| compound | space group | method | remark | magnetic moment per formula unit [μB] |
|---|---|---|---|---|
| Co<sub>2</sub>OBr<sub>2</sub> | No. 119 | DFT-r2SCAN | - | 0.00 |
| L12 LaSn3 | Pm-3m | DFT-PBE | - | 0.00 |
| IrCu<sub>3</sub>Al<sub>6</sub> | No. 156 | DFT-r2SCAN | - | 0.00 |
| ilmenite MnCoO<sub>3</sub> | - | DFT-PBEsol | - | 0.00 |
| CaEu2Ag3Pb3 | P-6m2 | DFT-r2SCAN | - | 0.00 |
| CuAu-ordered GaAlAs<sub>2</sub> | - | r²SCAN+rVV10 | - | 0.00 |
| Magnéli phase V<sub>5</sub>O<sub>9</sub> | - | vdW-DF3-opt2 | - | 7.0 |
| MnPtP | P4/nmm | DFT-PBEsol | another spin order may be lower | 2.03 |
| Li<sub>2</sub>MgMn<sub>3</sub>O<sub>8</sub> | No. 166 | DFT (LDA) | other calculations of this phase find no net moment | 9.00 |
| CaNi<sub>6</sub>Be<sub>6</sub> | No. 139 | DFT-r2SCAN | - | 0.00 |
| FeNbO<sub>4</sub> | No. 119 | DFT-PBEsol | not the ground state | 4.86 |
| κ-Fe<sub>3</sub>AlC | No. 221 | DFT-PBEsol | - | 2.96 |
| Fe2ZrSn2 | I4/mmm | DFT-r2SCAN | another spin order may be lower | 5.52 |
| CaMg<sub>3</sub>Cd<sub>8</sub>Te<sub>12</sub> | No. 1 | HSEsol | - | 0.00 |
| In<sub>2</sub>GaN<sub>3</sub> | No. 36 | r²SCAN+rVV10 | - | 0.00 |
| TiH | No. 119 | DFT-PBEsol | - | 0.00 |
| FeMn<sub>4</sub>CoPt<sub>4</sub> | No. 38 | DFT-r2SCAN | another spin order may be lower | 21.52 |
| V<sub>4</sub>InO<sub>10</sub> | No. 12 | DFT-r2SCAN | another spin order may be lower | 0.99 |
| Ba<sub>7</sub>Ag<sub>2</sub>Au<sub>2</sub> | No. 44 | DFT-r2SCAN | - | 0.00 |
| AgCu<sub>2</sub>PdF<sub>8</sub> | No. 12 | r²SCAN+U | - | 0.75 |
| trirutile-type MnSb<sub>2</sub>O<sub>6</sub> | - | DFT-r2SCAN | - | 0.00 |
| hexagonal Nd3AgGeSe7 | P63, #173 | DFT-r2SCAN | 4f moments left out | 0.00 |
| CdMnS<sub>2</sub> | No. 8 | DFT (LDA) | - | 0.00 |
| CaHfMnH<sub>6</sub> | No. 216 | DFT-r2SCAN | - | 0.82 |
| WFe<sub>6</sub>Ir | No. 123 | OFR2 | another spin order may be lower | 13.89 |
| L10 PdFe | No. 123 | DFT-PBE | - | 3.29 |
| Hg<sub>4</sub>SeS<sub>3</sub> | No. 152 | DFT-r2SCAN | - | 0.00 |
| Zn<sub>2</sub>ZrTiTe<sub>6</sub> | No. 31 | r²SCAN+rVV10 | - | 0.00 |
| KMn<sub>4</sub>As<sub>3</sub> | No. 123 | DFT-PBEsol | other calculations of this phase find no net moment | 8.96 |
| Y9Bi2Te8 | R-3m | r²SCAN+rVV10 | - | 0.00 |
| Cu<sub>6</sub>ZnO<sub>8</sub> | No. 225 | DFT-r2SCAN | the magnetic order is undecided | 2.0 |
| Ge<sub>3</sub>Sb<sub>4</sub>O<sub>12</sub> | No. 220 | DFT-r2SCAN | - | 0.00 |